Simulation summary

AlNi4Nb (F-43m) by DFT (r2SCAN) → unit-cell volume (24 atoms) 292.3 Å³
YbPO4 (I41/amd) by hybrid DFT (HSE06) → unit-cell volume 280.1 Å³, number of formula units Z 4